Calculated properties

Y2RuGa8 (space group #123)
functional: r2SCAN meta-GGA
Y 4d projected DOS at the Fermi level (states/eV per Y atom): 0.32
Ru 4d projected DOS at the Fermi level (states/eV per Ru atom): 0.45
Ga 4s projected DOS at the Fermi level (states/eV per Ga atom): 0.044
Ga 4p projected DOS at the Fermi level (states/eV per Ga atom): 0.18

La5ScAg6 (space group #71)
functional: r2SCAN meta-GGA
g(EF): 0.83 per eV per atom

cobalt disilicide (CoSi2) (space group #64), (201) face, top layer Si, then Co2Si2
functional: r2SCAN meta-GGA
surface formation energy: 1.78 J m-2

U2AsN2 (space group P-3m1)
functional: r2SCAN meta-GGA
density of states at the Fermi level with spin-orbit coupling: 0.45 per eV per atom

scrutinyite-type tin(IV) oxide, S substituting for O (S_O)
functional: r2SCAN with HSE06 band edges
remark: further charges may be stable
zero-phonon line energy E_ZPL for capture of a hole by the defect with charge 0: 1.79 eV
relaxation energy for hole capture in charge state 0: 0.90 eV
mean energy of the phonons coupled to hole capture by a centre of charge 0: 41 meV
lower-bound estimate of the Huang–Rhys parameter S for hole trapping in charge state 0: 22.0
classical energy barrier for hole capture by multiphonon emission at charge 0: 0.22 eV
PL peak position for radiative hole capture by the 0 charge state: 0.89 eV

AgGa8 (space group #139)
functional: r2SCAN meta-GGA
abs. cross section per particle volume (small sphere in water, 400–700 nm): 2.7 μm²/μm³
abs. cross section per particle volume (small sphere in water, 700–1350 nm): 0.75 μm²/μm³

Zr6AuAl (space group #123)
functional: r2SCAN meta-GGA
V/N: 20.9 A^3/atom

Th2B2C3 (space group #58)
functional: r2SCAN+SOC
remark: The undoped crystal's own electrons and holes change the coefficient by 10 μV/K or more up to 10²¹ per cm³ at 300 K, up to 10²¹ at 600 K and up to 10²¹ at 900 K, and the second set's often at heavier doping and lower temperature too. Those values, of which some even have their sign reversed, hang on the overlap, and on giving electrons and holes the same relaxation time. r2SCAN can close a real gap. HSE06 gives these bands no gap
intrinsic Seebeck coefficient along the c axis at 300 K: -20 uV/K
intrinsic Seebeck coefficient along the c axis at 600 K: -31 uV/K
intrinsic Seebeck coefficient along the c axis at 900 K: -38 uV/K